Within r2SCAN, ErZnGa (P63/mmc) is found to have an interband ε2 (0.5 eV) of 134, an interband ε2 (0.75 eV) of 36, an interband ε2 (1 eV) of 17, an interband ε2 (1.25 eV) of 20, an interband ε2 (1.5 eV) of 23 and an interband ε2 (2 eV) of 13. AuGaTe<sub>2</sub> (Ibam) was studied in r2SCAN+rVV10, where its interband ε2 (0.5 eV) equals 0.73, its interband ε2 (0.75 eV) equals 0.54, its interband ε2 (1 eV) equals 0.49, its interband ε2 (1.25 eV) equals 0.54, its interband ε2 (1.5 eV) equals 1.2 and its interband ε2 (2 eV) equals 5.3. Within r2SCAN, Ca4RhSn8 (Pmm2) is found to have an interband ε2 (0.5 eV) of 111, an interband ε2 (0.75 eV) of 72, an interband ε2 (1 eV) of 50, an interband ε2 (1.25 eV) of 41, an interband ε2 (1.5 eV) of 26 and an interband ε2 (2 eV) of 13. YZrPd<sub>2</sub> (Amm2) was studied in r2SCAN, where its interband ε2 (3 eV) equals 11 and its interband ε2 (5 eV) equals 9.2. Within r2SCAN, ScZnSn2 (P4/mmm) is found to have an interband ε2 (0.5 eV) of 95, an interband ε2 (0.75 eV) of 66, an interband ε2 (1 eV) of 39, an interband ε2 (1.25 eV) of 29, an interband ε2 (1.5 eV) of 27 and an interband ε2 (2 eV) of 21. Within r2SCAN, Zr<sub>4</sub>RuN<sub>2</sub> (Cmcm) is found to have an interband ε2 (0.5 eV) of 48, an interband ε2 (0.75 eV) of 41, an interband ε2 (1 eV) of 34, an interband ε2 (1.25 eV) of 29, an interband ε2 (1.5 eV) of 28 and an interband ε2 (2 eV) of 17. Within r2SCAN, Sr<sub>2</sub>CuO<sub>4</sub> (I4/mmm) is found to have an interband ε2 (3 eV) of 1.9 and an interband ε2 (5 eV) of 0.20. ScHf<sub>2</sub>N<sub>3</sub> (P-3m1) was studied in r2SCAN, where its interband ε2 (0.5 eV) equals 50, its interband ε2 (0.75 eV) equals 21, its interband ε2 (1 eV) equals 6.6, its interband ε2 (1.25 eV) equals 3.1, its interband ε2 (1.5 eV) equals 1.7 and its interband ε2 (2 eV) equals 0.73. Within r2SCAN, TaNi<sub>2</sub>Rh (Amm2) is found to have an interband ε2 (0.5 eV) of 39, an interband ε2 (0.75 eV) of 38, an interband ε2 (1 eV) of 36, an interband ε2 (1.25 eV) of 41, an interband ε2 (1.5 eV) of 40 and an interband ε2 (2 eV) of 36. Ba6AuZn5 (Cmmm) was studied in r2SCAN, where its interband ε2 (0.5 eV) equals 38, its interband ε2 (0.75 eV) equals 21, its interband ε2 (1 eV) equals 21, its interband ε2 (1.25 eV) equals 18, its interband ε2 (1.5 eV) equals 11 and its interband ε2 (2 eV) equals 11. BaNiRhGe<sub>2</sub> (I-4m2) was studied in r2SCAN, where its interband ε2 (3 eV) equals 10 and its interband ε2 (5 eV) equals 6.6. HfRhGa<sub>4</sub> (Cmcm) was studied in r2SCAN, where its interband ε2 (0.5 eV) equals 52, its interband ε2 (0.75 eV) equals 46, its interband ε2 (1 eV) equals 34, its interband ε2 (1.25 eV) equals 31, its interband ε2 (1.5 eV) equals 31 and its interband ε2 (2 eV) equals 28. Nb<sub>2</sub>VMo<sub>3</sub> (P4/mmm) was studied in r2SCAN, where its interband ε2 (3 eV) equals 20 and its interband ε2 (5 eV) equals 18. Within r2SCAN, MgPt<sub>7</sub>As<sub>2</sub> (I4/mmm) is found to have an interband ε2 (0.5 eV) of 44, an interband ε2 (0.75 eV) of 41, an interband ε2 (1 eV) of 41, an interband ε2 (1.25 eV) of 28, an interband ε2 (1.5 eV) of 29 and an interband ε2 (2 eV) of 24. Ni<sub>3</sub>Zn<sub>2</sub>Al<sub>8</sub> (Cmmm) was studied in r2SCAN, where its interband ε2 (0.5 eV) equals 70, its interband ε2 (0.75 eV) equals 48, its interband ε2 (1 eV) equals 31, its interband ε2 (1.25 eV) equals 18, its interband ε2 (1.5 eV) equals 15 and its interband ε2 (2 eV) equals 19. Within r2SCAN, PtCd4 (Im-3m) is found to have an interband ε2 (3 eV) of 8.8 and an interband ε2 (5 eV) of 4.5. Within r2SCAN, Hf<sub>3</sub>IrN (Cmcm) is found to have an interband ε2 (0.5 eV) of 53, an interband ε2 (0.75 eV) of 38, an interband ε2 (1 eV) of 29, an interband ε2 (1.25 eV) of 24, an interband ε2 (1.5 eV) of 27 and an interband ε2 (2 eV) of 17. La4AsNSe2 (P2/m) was studied in r2SCAN+rVV10, where its interband ε2 (0.5 eV) equals 32, its interband ε2 (0.75 eV) equals 13, its interband ε2 (1 eV) equals 8.2, its interband ε2 (1.25 eV) equals 6.0, its interband ε2 (1.5 eV) equals 2.9 and its interband ε2 (2 eV) equals 1.2. TaRh<sub>6</sub>Zn<sub>5</sub> (Cmmm) was studied in r2SCAN, where its interband ε2 (3 eV) equals 18 and its interband ε2 (5 eV) equals 8.5. Within r2SCAN, Sr2Mo3As3 (P-6m2) is found to have an interband ε2 (3 eV) of 15 and an interband ε2 (5 eV) of 12. Within r2SCAN, Sc2SbS (Pnma) is found to have an interband ε2 (3 eV) of 9.5 and an interband ε2 (5 eV) of 7.8. Within r2SCAN+rVV10, NiPtTe<sub>2</sub> (R3m) is found to have an interband ε2 (3 eV) of 9.4 and an interband ε2 (5 eV) of 6.5. Pd<sub>2</sub>Cu<sub>2</sub>As (C2/c) was studied in r2SCAN, where its interband ε2 (3 eV) equals 11 and its interband ε2 (5 eV) equals 6.6. Within r2SCAN, LaSc2MgPd4 (R-3m) is found to have an interband ε2 (3 eV) of 8.5 and an interband ε2 (5 eV) of 8.3. ZrTe<sub>3</sub> (Cmcm) was studied in r2SCAN+rVV10, where its interband ε2 (3 eV) equals 11 and its interband ε2 (5 eV) equals 8.0. Zr<sub>2</sub>SeS<sub>2</sub> (C2/m) was studied in r2SCAN, where its interband ε2 (3 eV) equals 4.6 and its interband ε2 (5 eV) equals 8.1. Within r2SCAN+rVV10, La<sub>5</sub>RuTe<sub>4</sub> (I4/m) is found to have an interband ε2 (3 eV) of 10 and an interband ε2 (5 eV) of 10. Within r2SCAN, ScHf<sub>6</sub>Zr (Amm2) is found to have an interband ε2 (0.5 eV) of 28, an interband ε2 (0.75 eV) of 38, an interband ε2 (1 eV) of 45, an interband ε2 (1.25 eV) of 30, an interband ε2 (1.5 eV) of 25 and an interband ε2 (2 eV) of 23. BaAu<sub>3</sub>As (I4mm) was studied in r2SCAN, where its interband ε2 (3 eV) equals 13 and its interband ε2 (5 eV) equals 5.0. Sc<sub>2</sub>Pd (P-62m) was studied in r2SCAN, where its interband ε2 (0.5 eV) equals 32, its interband ε2 (0.75 eV) equals 20, its interband ε2 (1 eV) equals 30, its interband ε2 (1.25 eV) equals 26, its interband ε2 (1.5 eV) equals 20 and its interband ε2 (2 eV) equals 10. Within r2SCAN, BaPdSn<sub>2</sub> (R-3m) is found to have an interband ε2 (0.5 eV) of 12, an interband ε2 (0.75 eV) of 11, an interband ε2 (1 eV) of 15, an interband ε2 (1.25 eV) of 18, an interband ε2 (1.5 eV) of 17 and an interband ε2 (2 eV) of 11. Within r2SCAN, LaSc<sub>2</sub>O<sub>4</sub> (Cmcm) is found to have an interband ε2 (3 eV) of 0.60 and an interband ε2 (5 eV) of 0.34.